Simulation summary

Within DFT (PBEsol), BaLa₂Pt (R3̄m) is found to have a Debye temperature derived from elastic moduli of 106.5 K. Ba₄Se₃ (R3̄m) was studied in HSE06 hybrid DFT, where its Debye temperature derived from elastic moduli equals 157.5 K. CsK3S2 (P-4m2) was studied in vdW-DF-C09, where its Debye temperature derived from elastic moduli equals 171.6 K. Y₂PtZn (P4/mmm) was studied in HSE06 hybrid DFT, where its Debye temperature derived from elastic moduli equals 263.0 K. Within DFT (PBEsol), Sc₂ZnSnN₄ (Pm) is found to have a Debye temperature derived from elastic moduli of 430.0 K.